Calculated properties

DFT-HSE06 run on Cs2Cu2Cd2Se3S (space group Cm), +0.75% uniaxial strain along [100] finished: maximum distance from Cd to its first-shell neighbors = 2.704 Å, average lateral strain = -0.214 %